Calculated properties

Formula & Space group & Functional & Result \\
\hline
CTe2 & Pnma & BEEF-vdW & unit cell volume (Z = 4) 554.2 Å³ \\
Ba2 Bi1 O9 Pb2 Sc1 & Cmmm & HSE06 & unit cell volume 443.8 Å³; number of atoms in the cell 30; volume per atom 14.79 Å³ \\
Cl3 S1 V1 & P2/c & r²SCAN+U+rVV10 & unit cell volume (Z = 4) 458.8 Å³ \\
Ca1 Li1 P1 & P-62m & PBEsol & unit cell volume (9 atoms) 169.4 Å³; volume per atom 18.82 Å³ \\
Al1 Co1 Ni1 Ti1 & P4_222 & PET-OMat-S (machine-learned potential) & unit cell volume 202.9 Å³; number of formula units Z 4 \\
Bi2 Br1 I1 Mg2 S4 & Cm & MS-B86bl & unit cell volume 517.2 Å³; number of formula units Z 2 \\
CdSn2As2 & R-3m & PBEsol & unit cell volume (hexagonal axes) 360.3 Å³; number of atoms in the cell 15 \\
ordered Sn0.25Si0.75 & Pmma & PET-OMAD-S (machine-learned potential) & unit cell volume (8 atoms) 183.4 Å³ \\
Ag1 Al1 Co1 & I4mm & MACE-MPA-0 (machine-learned potential) & unit cell volume (6 atoms) 84.31 Å³ \\
B2 N1 P1 & Pmn2_1 & PBEsol+D3(BJ) & unit cell volume 67.93 Å³; number of formula units Z 2 \\
B1 N2 O4 Rb2 Y3 & R-3m & r²SCAN & unit cell volume (hexagonal axes, 36 atoms) 578.9 Å³; volume per atom 16.08 Å³ \\
Mn1 Ni4 Y1 & F-43m & r²SCAN & unit cell volume (Z = 4) 327.2 Å³ \\
Fe6 Ni3 O15 Te1 & R3c & r²SCAN+U & unit cell volume (hexagonal axes, Z = 6) 1540 Å³ \\
ordered SnS1.5Te0.5 & P3m1 & r²SCAN+rVV10 & unit cell volume 151.9 Å³; number of atoms in the cell 6 \\
wolframite-type ScTaO4 & - & PBEsol & unit cell volume 139.2 Å³; number of atoms in the cell 12 \\
ordered AuAlSe0.5S1.5 & Pm & r²SCAN+rVV10+SOC & unit cell volume (8 atoms) 183.0 Å³ \\
Ag1 Li2 & P6/mmm & PET-MAD-S 1.6 (machine-learned potential) & unit cell volume 47.76 Å³; number of atoms in the cell 3; volume per atom 15.92 Å³ \\
B2 Mg1 N4 Si1 & I-42m & PBEsol & unit cell volume (16 atoms) 128.7 Å³; volume per atom 8.046 Å³ \\
ZnInAsS & R3m & r²SCAN+rVV10 & unit cell volume (hexagonal axes, 12 atoms) 287.9 Å³ \\
MgScTa & P3m1 & PBEsol+SOC & unit cell volume (Z = 1) 61.33 Å³; volume per atom 20.44 Å³ \\
Ge7 Si1 & P-4m2 & GFN1-xTB (tight binding) & unit cell volume 192.4 Å³; number of formula units Z 1 \\
Pt1 Te5 & P2/m & LDA & unit cell volume 165.9 Å³; number of formula units Z 1; volume per atom 27.65 Å³ \\
C1 Cr4 N1 Zn2 & P-3m1 & r²SCAN & unit cell volume 92.00 Å³; number of atoms in the cell 8 \\
B3 P4 Sb1 & Amm2 & rVV10 & unit cell volume (32 atoms) 621.3 Å³ \\